r²SCAN gives orthorhombic La$_{2}$CoSn$_{4}$ (No. 38) a cell volume V (Z = 2) of 371.7 Å³.
GGA-PBEsol predicts that tetragonal NaSb (No. 123) has a cell volume V (Z = 1) of 50.37 Å³.
r²SCAN predicts that cubic PbTiO$_{3}$ has a cell volume V of 61.11 Å³ and a number of formula units Z of 1.
r2SCAN+U predicts that orthorhombic Mn$_{2}$F$_{7}$ (No. 65) has a cell volume V (36 atoms) of 454.0 Å³.
r²SCAN predicts that CaHf4N5 (I4/m) has a cell volume V (20 atoms) of 238.6 Å³.
GGA-PBEsol predicts that trigonal CoPt$_{2}$Ni$_{9}$ (No. 164) has a cell volume V of 135.4 Å³, a number of atoms in the cell of 12 and a volume per atom of 11.28 Å³.
r²SCAN gives orthorhombic Nb$_{3}$CN$_{2}$ (No. 38) a cell volume V (Z = 2) of 140.6 Å³ and a volume per atom of 11.72 Å³.
r²SCAN gives monoclinic Th$_{2}$Tc$_{2}$C$_{3}$ (No. 12) a cell volume V of 215.9 Å³, a number of atoms in the cell of 14 and a volume per atom of 15.42 Å³.
r²SCAN gives rhombohedral Ba$_{3}$Bi$_{3}$TaO$_{12}$ (No. 166) a cell volume V (hexagonal axes) of 914.9 Å³ and a number of formula units Z of 3.
GGA-PBE predicts that ZnSnN2 (F-43m) has a cell volume V of 902.1 Å³ and a number of atoms in the cell of 64.
GGA-PBEsol gives cubic Cd$_{3}$SnS$_{4}$ (No. 221) a cell volume V of 163.3 Å³ and a number of atoms in the cell of 8.
GGA-PBEsol predicts that ScAlO3 (C2/m) has a cell volume V of 207.0 Å³ and a number of atoms in the cell of 20.
r²SCAN predicts that rhombohedral FePd$_{5}$ (No. 155) has a cell volume V (hexagonal axes) of 263.8 Å³ and a number of atoms in the cell of 18.
DFT-LDA predicts that orthorhombic CeFeSi$_{2}$ (No. 63) has a cell volume V (16 atoms) of 256.4 Å³.
r²SCAN predicts that Ca6Sn2NF (Fm-3m) has a cell volume V (40 atoms) of 935.6 Å³.
PBE+D3 predicts that trigonal InBAs$_{2}$ (No. 156) has a cell volume V (Z = 2) of 167.2 Å³.
r²SCAN predicts that Au2Ag4In3Sn (Amm2) has a cell volume V (Z = 2) of 403.7 Å³.
r2SCAN+U predicts that cubic Ba$_{2}$BiCuO$_{6}$ (No. 225) has a cell volume V (Z = 4) of 556.8 Å³.
r²SCAN predicts that orthorhombic Hf$_{2}$VAu (No. 51) has a cell volume V (8 atoms) of 153.1 Å³ and a volume per atom of 19.14 Å³.
MACE-MPA-0 (machine-learned potential) predicts that triclinic PdFe$_{2}$Cu$_{2}$Ni$_{2}$ (No. 2) has a cell volume V (7 atoms) of 86.24 Å³.
r²SCAN predicts that pyrite-type SnO2 (Pa-3) has a cell volume V (Z = 4) of 132.7 Å³.
r2SCAN+rVV10 predicts that tetragonal K$_{2}$ReBr$_{5}$Cl (No. 107) has a cell volume V (Z = 2) of 533.3 Å³ and a volume per atom of 29.63 Å³.
r2SCANh predicts that trigonal Ba$_{8}$Pt$_{8}$MoTe$_{7}$O$_{48}$ (No. 149) has a cell volume V (Z = 1) of 1104 Å³.
BLYP gives Mn3ZnN (Pm-3m) (remark: not the ground state; doubtful) a cell volume V (Z = 1) of 61.83 Å³.